## In₂S₃Si (P1̄, triclinic), electron carriers
r2SCAN+SOC results
thermoelectric power at 900 K and a carrier density of 1e+18 cm⁻³: -688 μV/K
thermoelectric power at 900 K and a carrier density of 1e+19 cm⁻³: -491 μV/K
thermoelectric power at 900 K and a carrier density of 1e+20 cm⁻³: -296 μV/K
thermoelectric power at 900 K and a carrier density of 1e+21 cm⁻³: -118 μV/K

## I₄LiU (C2/m, monoclinic)
r2SCAN+rVV10 shifted to the HSE06 gap results
calculated E_onset − Eg: 0.05 eV
optical absorption edge at 10 μm⁻¹ (direct transitions only): 4.95 eV
linear absorption coefficient (direct transitions, 589 nm): 0.86 per μm
ideal solar conversion efficiency of a 0.5 micron thick PV cell without phonon-assisted absorption: 18.9 %

## AuSe3 (Pnma)
r2SCAN+rVV10 results
unscreened Drude plasma frequency ħω_p: 2.22 eV
smallest eigenvalue of the unscreened plasma frequency tensor: 1.09 eV
first (lowest) plasmon energy: 16.40 eV
percentage of solar radiation absorbed by an opaque slab: 66 %
visible light transmission (VLT) through a 10 nm film: 48 %
energy width ΔE of the hyperbolic window: 0.04 eV

## GaP(110) (F4̄3m) with a TiSi(001) (Pnma) overlayer
r2SCAN+rVV10 with HSE06 band edges results
remark: this method failed a lab check: a barrier's change between two metals on one substrate
electron injection barrier: 1.28 eV
hole injection barrier: 0.935 eV

## C₂LaMn₂ (I4/mmm, tetragonal)
r2SCAN results
per-atom electron population of the occupied La(5d) states: 2.1
per-atom electron population of the occupied La(4f) states: 0.2
occupied La 4f band center relative to the Fermi level: -2.01 eV
per-atom electron population of the occupied Mn(3d) states: 5.7
occupied Mn 3d band center relative to the Fermi level: -2.70 eV
per-atom electron population of the occupied C(2p) states: 3.3

## C30H34 (P-1)
r2SCAN+SOC results
hole-band spin splitting: 0.00 meV
linear spin-splitting coefficient for holes: 0.00 eV Å
spin-orbit-induced spin splitting in the conduction band: 0.00 meV
conduction band spin splitting parameter αc: 0.00 eV Å

## As₂Cs₂Pd (Cmcm, orthorhombic), at a temperature of 300 K
r2SCAN+rVV10 results
upper cut-off frequency enclosing 50% of the integrated spectral thermal conductivity κ(ω) for 100 nm grains: 31 cm^-1
upper cut-off frequency enclosing 90% of the integrated spectral thermal conductivity κ(ω) for 100 nm grains: 69 cm^-1

## O₃PtSr (Pbca, orthorhombic), (010) face
G0W0 from r2SCAN, with the vacuum from r2SCAN results
surface IP (G0W0): 5.17 eV
surface EA (G0W0): 1.21 eV

## B₂NbRu₅Zr₂ (P4/mbm, tetragonal)
r2SCAN results
volume: 13.8 A^3/atom

## O₆Si₂Zr (C2/c, monoclinic), point defect Zr_Si
r2SCAN with HSE06 band edges results
E(0/+) - E_VBM: 1.20 eV
E_CBM - E(0/+): 5.59 eV
E(−/0) - E_VBM: 6.17 eV
E_CBM - E(−/0): 0.61 eV

## ClF₃Sn₂ (P2₁3, cubic)
r2SCAN results
Frohlich constant for electrons: 6.27
average LO phonon energy: 30 meV

## InN₃ScY (P4/nmm, tetragonal), (100) face, 9.9 Å slab
HSE06 results
E_vac − E_VBM: 4.14 eV

## AlNi₂O₇Sr₂Y (Ima2, orthorhombic)
r2SCAN+U and HSE06 results
effective e33 along the optimum direction: 0.50 C m⁻²
maximum longitudinal piezoelectric strain constant: 2.3 pC/N
largest piezoelectric shear constant d: 4.1 pC/N
magnitude of the hydrostatic piezoelectric strain constant: 0.4 pC/N
longitudinal g_max: 15.3 mV m/N
largest squared thickness coupling factor: 0.6 %

## FHgK (P4/nmm, tetragonal)
r2SCAN+rVV10 results
energy separation between the two highest valence bands: 0.00 eV

## HfTi4Al (Cmmm)
r2SCAN results
remark: metallic, and in good metals electrons carry most of the heat
K/G: 2.09
longitudinal speed of sound: 5.16 km/s
transverse sound velocity: 2.79 km/s
mean sound velocity vm: 3.11 km/s
Debye temperature (ΘD): 355 K
glass limit of κ_lat: 0.88 W/m·K

## IrAsTe (P213)
r2SCAN results
distance between the nearest iridium and arsenic atoms: 2.52 Å
distance between the nearest arsenic and tellurium atoms: 2.62 Å

## Hf3ZrTi2Au3Cu3 (Cmm2), +2.4% uniaxial strain along [001]
CHGNet 0.3.0 (machine-learned potential) results
strain energy: 1.375 meV/atom
tension-positive uniaxial stress: 0.940 GPa

## Sr2LuNbO6 (P21/c), electrons
HSE06+SOC results
thermoelectric power at 300 K and a carrier density of 1e+18 cm⁻³: -513 μV/K
thermoelectric power at 300 K and a carrier density of 1e+19 cm⁻³: -322 μV/K
thermoelectric power at 300 K and a carrier density of 1e+20 cm⁻³: -184 μV/K
thermoelectric power at 300 K and a carrier density of 1e+21 cm⁻³: -98 μV/K

## aluminum tantalate (AlTaO₄) (Cmmm, orthorhombic), neutral point defect v_O, in the oxygen-rich limit
r2SCAN results
formation energy: 5.87 eV

## CrB-type AlHf (Cmcm, orthorhombic)
r2SCAN results
second-order elastic constant C44: 72.7 GPa
second-order elastic constant C55: 137 GPa
second-order elastic constant C66: 76.4 GPa

## Cu₈Ga₇O₁₆Rh (C2/m, monoclinic)
r2SCANh results
calculated E_gap: 2.23 eV

## Pt₂SSe₅Zr (P3m1, trigonal), +2.25% [0001] uniaxial strain
r2SCAN+D3(BJ) results
remark: without LO-TO splitting
highest phonon wavenumber at q = 0 (without LO–TO splitting): 317 cm^-1

## magnesium orthovanadate (Mg₃V₂O₈) (R3̄m, rhombohedral), point defect Al_Mg, at the allowed chemical potentials that minimize its formation energy
r2SCAN with HSE06 band edges results
remark: further charges may be stable
formation energy (charge +1, Fermi level at VBM): -2.37 eV
formation energy (charge 0, Fermi level at VBM): 1.63 eV

## AgAuCaLa (F4̄3m, cubic)
r2SCAN results
Ca 3d contribution to N(EF) in states per eV per Ca atom: 0.44
La 5d contribution to N(EF) in states per eV per La atom: 1.22
La 4f contribution to N(EF) in states per eV per La atom: 0.15
Ag 4d contribution to N(EF) in states per eV per Ag atom: 0.054
Au 5d contribution to N(EF) in states per eV per Au atom: 0.070